Calculated properties

Within r2SCAN+D3(BJ), WMoS2Se2 (C2/m) is found to have a unit cell volume of 465.6 Å³ and a number of formula units Z of 4.